{"compound": "ordered ferroelectric Hf₀.₅Zr₀.₅O₂", "system": "interstitial helium diffusion, neutral charge state", "method": "HSE06 hybrid DFT", "remark": "this method missed its lab check", "migration energy within the (0 1 0) plane [eV]": 1.48}
{"compound": "MnRuAl12", "space_group": "Amm2", "method": "r2SCAN meta-GGA", "plasma energy [eV]": 2.68, "Fermi velocity v_F (rms) [×10⁵ m/s]": 4.23, "product of resistivity and mean free path [×10⁻¹⁶ Ω m²]": 31.4, "smallest intraband plasma frequency [eV]": 2.01, "maximum plasma frequency [eV]": 3.29, "best-axis ρλ [×10⁻¹⁶ Ω m²]": 23.2}
{"compound": "Rb₂CaMgSb₂", "space_group": "P-4m2, No. 115", "method": "PET-OMat-S+D3(BJ) (machine-learned potential)", "formation energy [eV per atom]": -0.68}
{"compound": "W₃Mo₂Ru₃", "space_group": "Pm, No. 6", "method": "TM", "calculated bandgap energy [eV]": 0.00}
{"compound": "CoCrO4H2", "space_group": "P-3m1", "method": "r2SCAN+U", "calculated direct band gap [eV]": 2.27}
{"compound": "SrFe₇Sc₁₅InS₃₂", "space_group": "R3m, No. 160", "system": "element: Sr", "method": "r2SCAN, harmonic", "r2SCAN maximum zone-center phonon frequency without the nonanalytic correction [cm^-1]": 382, "highest frequency in the r²SCAN phonon dispersion [cm^-1]": 404}
{"compound": "ScMoCr₄", "space_group": "F-43m, No. 216", "method": "r2SCAN meta-GGA", "density of states at the Fermi energy [per eV per atom]": 0.58}
{"compound": "Cr (110) (Im-3m) on ZnTe (110) (F-43m)", "method": "r2SCAN+rVV10 with HSE06 band edges", "remark": "this method failed a lab check: a barrier's change between two metals on one substrate", "Schottky barrier Φ_n [eV]": 0.765, "Schottky barrier Φ_p [eV]": 1.27}
{"compound": "Tb₃O₂(SeO₃)₂Cl", "space_group": "Pnma, No. 62", "method": "r2SCAN shifted to the HSE06 gap", "refractive index n (λ → ∞)": 1.87, "high-frequency dielectric constant ε_∞": 3.51, "index of refraction at 589 nm": 1.90, "optical birefringence (λ → ∞)": 0.049, "birefringence at 589 nm": 0.053, "Abbe number": 43}
{"compound": "CaLa₂ZrO₆(10-10) surface", "space_group": "R-3, No. 148", "system": "5.2 Å thick film", "method": "HISS+SOC", "remark": "doubtful: it includes the strain energy of another functional's geometry", "surface energy σ [J m⁻²]": 1.17}
{"compound": "Mg₂TiAlB₈", "space_group": "P6/mmm, No. 191", "method": "r2SCAN meta-GGA", "formation energy [eV per atom]": -0.40}
{"compound": "Li2IrSn", "space_group": "F-43m", "method": "r2SCAN+rVV10", "mass per unit volume [g cm⁻³]": 8.98, "formation energy with respect to competing phases [meV atom⁻¹]": -25, "cohesive energy (E_coh) [eV per atom]": 3.99, "Fermi-level density of states [per eV per atom]": 0.36}